Calculated properties

NaIn2CrCl6 (space group P21/c) / r²SCAN+U+rVV10 / average Bader volume of Na 8.6 Å^3 / average Bader volume of In 29.4 Å^3 / average Bader volume of Cr 9.0 Å^3 / average Bader volume of Cl 28.5 Å^3
orthorhombic TbRhSb (space group #62) / DFT (r2SCAN) / average Bader volume of Tb 17.2 Å^3 / average Bader volume of Rh 22.3 Å^3 / average Bader volume of Sb 24.3 Å^3
orthorhombic Ac2IF5 (space group #71) / DFT (r2SCAN) / average Bader volume of Ac 21.6 Å^3 / average Bader volume of I 47.7 Å^3 / average Bader volume of F 15.4 Å^3
orthorhombic PtGe2 (platinum digermanide) (space group #58) / DFT (r2SCAN) / average Bader volume of Pt 20.3 Å^3 / average Bader volume of Ge 16.4 Å^3
monoclinic Cr(BF4)2 (space group #12) / r²SCAN+U+rVV10 / average Bader volume of Cr 11.3 Å^3 / average Bader volume of B 1.0 Å^3 / average Bader volume of F 13.8 Å^3
orthorhombic BaGe5 (space group #74) / DFT (r2SCAN) / average Bader volume of Ba 28.0 Å^3 / average Bader volume of Ge 23.0 Å^3
trigonal Pb3P6O6N8 (space group #147) / DFT (r2SCAN) / average Bader volume of Pb 21.1 Å^3 / average Bader volume of P 3.2 Å^3 / average Bader volume of O 14.4 Å^3 / average Bader volume of N 14.5 Å^3
tetragonal AgSbF6 (silver(I) hexafluoroantimonate) (space group #132) / DFT (r2SCAN) / average Bader volume of Ag 20.1 Å^3 / average Bader volume of Sb 8.2 Å^3 / average Bader volume of F 14.7 Å^3
tetragonal SrNi4Sn6 (space group #121) / DFT (r2SCAN) / average Bader volume of Sr 18.2 Å^3 / average Bader volume of Ni 14.4 Å^3 / average Bader volume of Sn 23.9 Å^3
TiNbCu2Sn4 (space group P4mm) / DFT (r2SCAN) / average Bader volume of Ti 12.3 Å^3 / average Bader volume of Nb 17.3 Å^3 / average Bader volume of Cu 14.5 Å^3 / average Bader volume of Sn 22.7 Å^3
orthorhombic Y2Ni2Cu (space group #71) / DFT (r2SCAN) / average Bader volume of Y 16.0 Å^3 / average Bader volume of Ni 19.1 Å^3 / average Bader volume of Cu 18.7 Å^3
Ca3Zn2Sn3 (space group Cmcm) / DFT (r2SCAN) / average Bader volume of Ca 15.7 Å^3 / average Bader volume of Zn 22.0 Å^3 / average Bader volume of Sn 37.6 Å^3
tetragonal VCr3Ni12 (space group #123) / DFT (r2SCAN) / average Bader volume of V 9.0 Å^3 / average Bader volume of Cr 9.8 Å^3 / average Bader volume of Ni 11.4 Å^3
MoCo10B3 (space group Fm-3m) / DFT (r2SCAN) / average Bader volume of Mo 13.2 Å^3 / average Bader volume of Co 10.4 Å^3 / average Bader volume of B 7.4 Å^3
orthorhombic Ca5Mg2Zn (space group #55) / DFT (r2SCAN) / average Bader volume of Ca 19.6 Å^3 / average Bader volume of Mg 54.8 Å^3 / average Bader volume of Zn 52.0 Å^3
monoclinic C6H5Cu2N5 (space group #14) / r²SCAN+rVV10 / average Bader volume of Cu 12.8 Å^3 / average Bader volume of C 9.9 Å^3 / average Bader volume of N 16.7 Å^3 / average Bader volume of H 5.1 Å^3